Computed values

At the r²SCAN level, arsenopyrite-type rhodium diantimonide (T = 600 K) shows a lattice thermal conductivity along the a axis within a single 100 nm grain of 4.7 W/m·K, a κ_L along b in a single 100 nm grain of 5.7 W/m·K and a grain-interior phonon thermal conductivity parallel to c at 100 nm grain size of 5.2 W/m·K.